Within RPBE, the (100) face of rhodium platinum phosphide (RhPtP) [F-43m] is found to have a DFT-RPBE adsorption energy E_ads of S of -0.97 eV.